Simulation summary

Task: estimate the r2SCAN result for AlGaPt in R3̄m.
Answer: conventional cell volume (hexagonal axes, Z = 6) 310.5 Å³ and volume per atom 17.25 Å³

Task: estimate the PBE result for Sn₃GeO₈ in I4̄2m.
Answer: unit cell volume 270.3 Å³, number of formula units Z 2 and volume per atom 11.26 Å³

Q: What does r2SCAN give for AmLiFrO₃ in Cmcm?
A: The unit cell volume is 424.6 Å³, the number of formula units Z is 4 and the volume per atom is 17.69 Å³.

Task: estimate the AM05 result for PtYLiSi in F4̄3m.
Answer: cell volume 260.8 Å³ and number of formula units Z 4

Task: estimate the optB88-vdW result for YNaKCsCl₆ in F4̄3m.
Answer: unit cell volume (40 atoms) 1203 Å³

Task: estimate the PBEsol result for Au₅La in F4̄3m.
Answer: volume of the conventional unit cell (Z = 4) 473.2 Å³ and volume per atom 19.72 Å³

Q: What does PBEsol+D3 give for Li2MgZnAs2 in P-4m2?
A: The unit cell volume is 107.9 Å³, the number of atoms in the cell is 6 and the volume per atom is 17.98 Å³.

Task: estimate the LDA result for InNiCo₂ in P4/mmm.
Answer: cell volume V (4 atoms) 48.59 Å³

Task: estimate the HSE06 result for BCN in Cc.
Answer: volume of the unit cell 517.9 Å³ and number of atoms in the cell 48

Q: What does PBEsol give for SnAuCu in R3̄m?
A: The unit-cell volume (hexagonal axes) is 336.8 Å³, the number of formula units Z is 6 and the volume per atom is 18.71 Å³.

Task: estimate the PBEsol result for AuCaAs in Cmcm.
Answer: cell volume V 261.2 Å³ and number of atoms in the cell 12

Q: What does r2SCAN give for CaSc2O4 in Pnma?
A: The cell volume is 328.4 Å³, the number of formula units Z is 4 and the volume per atom is 11.73 Å³.

Task: estimate the PET-OMAD-S (machine-learned potential) result for NbTaAsSb in Pmm2.
Answer: conventional cell volume 151.8 Å³ and number of formula units Z 2

Task: estimate the r2SCAN result for In₃Ba₇N₂ in Cmmm.
Answer: cell volume (Z = 2) 840.7 Å³

Task: estimate the r2SCAN+rVV10 result for Cu₂AgNi in I4/mmm.
Answer: unit cell volume (8 atoms) 99.30 Å³ and volume per atom 12.41 Å³

Task: estimate the PET-MAD-S 1.6 (machine-learned potential) result for ZrCaK₂Se₄ in P2/m.
Answer: cell volume (Z = 1) 224.0 Å³ and volume per atom 28.00 Å³

Q: What does r2SCAN give for AlFe₃ in Pm3̄n?
A: The cell volume (Z = 2) is 99.05 Å³.

Task: estimate the PBE result for Zn₂Fe₆Ho₃ in Im3̄m.
Answer: volume of the unit cell (44 atoms) 717.6 Å³

Task: estimate the r2SCAN+U result for CmTiO₃ in Pnma.
Answer: cell volume V (20 atoms) 243.0 Å³ and volume per atom 12.15 Å³

Task: estimate the PBE result for Ni3Si5B in P3m1.
Answer: unit-cell volume 112.0 Å³, number of atoms in the cell 9 and volume per atom 12.45 Å³

Task: estimate the MACE-MPA-0 (machine-learned potential) result for HfMgCaGe₂ in Cmmm.
Answer: volume of the conventional unit cell (20 atoms) 417.9 Å³

Q: What does r2SCAN give for Sn₂Pd₃S₂ in R3̄m?
A: The unit cell volume (hexagonal axes, 21 atoms) is 410.3 Å³.

Task: estimate the LAK result for rhombohedral Sb2Te3 in R-3m.
Answer: unit cell volume (hexagonal axes) 549.6 Å³ and number of formula units Z 3

Q: What does r2SCAN+rVV10 give for Y(HSeO₃)(SeO₃)·2H₂O in P2₁2₁2₁?
A: The conventional cell volume (Z = 4) is 717.4 Å³.

Task: estimate the r2SCAN+D3(BJ) result for Nb4C2SiGe in P-6m2.
Answer: unit cell volume 111.6 Å³, number of formula units Z 1 and volume per atom 13.95 Å³

Q: What does r2SCAN give for Bi₂ScZr₃La₄Sb₂ in C2?
A: The volume of the unit cell is 697.8 Å³, the number of atoms in the cell is 24 and the volume per atom is 29.08 Å³.

Q: What does LDA give for ZrNBr in Pmmn?
A: The cell volume is 122.9 Å³ and the number of formula units Z is 2.

Q: What does PBEsol give for GaIn₄As₅ in Imm2?
A: The volume of the conventional unit cell is 540.3 Å³, the number of formula units Z is 2 and the volume per atom is 27.02 Å³.

Task: estimate the r2SCAN result for GaVTa in Imma.
Answer: unit cell volume 181.1 Å³ and number of formula units Z 4

Q: What does r2SCAN give for AlNb₃B₈ in P6/mmm?
A: The unit cell volume is 109.1 Å³ and the number of atoms in the cell is 12.

Task: estimate the r2SCAN result for Ga₃ZnSc₆ in P2₁/m.
Answer: unit cell volume (20 atoms) 394.8 Å³

Task: estimate the MACE-MPA-0 (machine-learned potential) result for CoSi in Immm.
Answer: volume of the conventional unit cell 90.62 Å³, number of formula units Z 4 and volume per atom 11.33 Å³